Cs2RbSn3Br9 (space group P-3m1, #164) by SevenNet-0 (machine-learned potential) -> unit cell volume (15 atoms) 610.4 Å³
CrRuAl3 (space group Cmmm, #65) by r²SCAN -> unit cell volume (Z = 12) 846.6 Å³
TaNb3AsP3 (space group Cm, #8) by PET-OMat-S (machine-learned potential) -> unit cell volume 264.5 Å³, number of formula units Z 2, volume per atom 16.53 Å³
LiZn2AlSe4 (space group I-42m, #121) by vdW-DF2 -> conventional cell volume 401.0 Å³, number of atoms in the cell 16
TiSe5 (space group Cmcm) by r²SCAN+D3(BJ) -> unit-cell volume 579.3 Å³, number of formula units Z 4
Sc6S2OSe6 (space group Imm2, #44) by r²SCAN -> unit cell volume 933.3 Å³, number of formula units Z 2
Cd2SeTe (space group R-3m) by LDA -> volume of the conventional unit cell (hexagonal axes, 12 atoms) 283.6 Å³, volume per atom 23.63 Å³
paracostibite (CoSbS) by r²SCAN -> volume of the unit cell 403.2 Å³, number of formula units Z 8, volume per atom 16.80 Å³